Calculated properties

| Crystal | Symmetry | Case | Method | Conduction band minimum below the vacuum level [eV] |
|---|---|---|---|---|
| CaMn2O4 marokite (100) | - | Ca termination above O and Mn2O3, from the bulk band edges | r2SCAN+U | 1.17 |
| Cd4ZnS5 | - | (010) film, about 10 Å thick ({110} on the underlying cubic axes), with O for the outermost S | DFT-PBEsol | 4.55 |
| Ca2Bi2O7 | Imma | (110) surface, ending in half a plane of O over O and 2 O, from the bulk band edges | DFT-r2SCAN | 6.19 |
| cadmium diiodide | P-3m1, trigonal | freestanding sheet, 2 layers thick | PBEsol+D3(BJ) | 4.00 |
| LiCl2 (100) | P-1, triclinic | film 10.5 angstroms in thickness | BLYP+D3 | 4.08 |
| Mg2CdZn2Te5 | I-4m2 | (100) surface, ending in Mg2CdZn2Te5 over Mg2CdZn2Te5, from the bulk band edges | r2SCAN+rVV10 | 3.73 |
| CaV3O7 | Pnma | (201) surface, ending in O (out of VO) over O, CaO2, CaVO2, V (out of VO) and 2 O, from the bulk band edges | DFT-HSE06 | 2.78 |
| Ba2LaAg5S6 (010) | C2/m, monoclinic | Ba2LaAg5S6 termination above Ba2LaAg5S6, from the bulk band edges | DFT-r2SCAN | 2.89 |